{"compound": "monoclinic BiSb3S6", "space_group": "P21/m, #11", "method": "r2SCAN+rVV10 shifted to the HSE06 gap", "n (λ = 589 nm, E at 37° to c)": 3.55, "n_b(589 nm)": 4.37, "real part of the refractive index at 589 nm with the electric field 48° off the a axis": 4.38}
{"compound": "rhombohedral LaPd2Ga", "space_group": "R-3m, #166", "method": "r²SCAN", "remark": "metallic, and in good metals electrons carry most of the heat", "Wiedemann–Franz estimate of κ_e at T = 300 K [W m⁻¹ K⁻¹]": 36, "bulk modulus divided by modulus of rigidity": 3.13, "compressional wave velocity [km/s]": 3.93, "speed of sound (transverse waves) [km/s]": 1.86, "average sound velocity [km/s]": 2.10, "Debye temperature T_D [K]": 227, "theoretical minimum κ_L [W m⁻¹ K⁻¹]": 0.56}
{"compound": "tetragonal BiNbO4", "space_group": "I41/a, #88", "method": "HISS", "theoretical bandgap [eV]": 4.7, "experiment": "BiNbO4 (phase not stated): band gap 3.5 eV"}
{"compound": "orthorhombic Sc3Zr2Ag3", "space_group": "Immm, #71", "method": "r²SCAN", "CIE 1976 lightness": 77, "CIELAB a* (+ red, − green)": 3, "CIELAB b* (+ yellow, − blue)": 2, "chroma in the CIE L*a*b* colour space": 4}
{"compound": "Sc3IrAl3Ge2", "space_group": "P-62m", "method": "r²SCAN", "plasma frequency ω_p [eV]": 2.77, "√⟨v_F²⟩ [×10⁵ m/s]": 4.33, "ρ·λ [×10⁻¹⁶ Ω m²]": 28.9, "minimum plasma frequency [eV]": 2.64, "largest principal plasma frequency [eV]": 3.03, "best-axis ρλ [×10⁻¹⁶ Ω m²]": 21.0}
{"compound": "hexagonal Ga2AlP3", "space_group": "P63mc, #186", "method": "PET-OMat-S (machine-learned potential)", "average volume per atom [Å³ per atom]": 21}
{"compound": "Cs2MoF5", "space_group": "P4/mmm", "method": "HSE", "remark": "not the ground state", "lowest zone-center optical phonon frequency (negative if imaginary) [1/cm]": 38.26}
{"compound": "tetragonal PtCr2O6", "space_group": "P42/mnm, #136", "system": "(101) slab", "method": "r²SCAN", "surface energy γ [J/m^2]": 1.5}
{"compound": "Po0.743Zr0.257O2", "space_group": "Fm-3m, #225", "system": "configurationally random alloy", "method": "r²SCAN", "remark": "The cell didn't keep the structure that is given, since its atoms moved up to 0.9 Å from their sites, so its values are those of a distorted form", "mixing enthalpy [meV atom⁻¹]": -16.9, "mixing enthalpy interaction parameter [eV per shared site]": -0.265, "mass per unit volume [g/cm³]": 8.54, "volume in excess of the Vegard's law prediction [%]": 6.5}
{"compound": "triclinic Ti19O30", "space_group": "P1, #1", "method": "r2SCAN+U", "elastic constant C11 [GPa]": 296, "elastic constant C12 [GPa]": 139, "elastic constant C13 [GPa]": 135, "elastic constant C22 [GPa]": 245, "elastic constant C23 [GPa]": 132, "elastic constant C33 [GPa]": 270}
{"compound": "Li3N", "space_group": "P6/mmm", "method": "r²SCAN", "in-plane electron effective mass m*_ab [mₑ]": 0.38, "electron effective mass along c [mₑ]": 0.33}
{"compound": "CaLaPt2Zn2", "space_group": "P-3m1", "method": "r²SCAN", "magnitude of C_Q(La) [MHz]": 35.0, "highest La NQR frequency [MHz]": 7.51, "zz component of the Zn electric-field-gradient tensor in its principal axis system [×10²¹ V/m²]": 10.5, "electric field gradient asymmetry η at the zinc nucleus": 0.00, "magnitude of C_Q(Zn) [MHz]": 30.8, "highest Zn NQR frequency [MHz]": 9.25}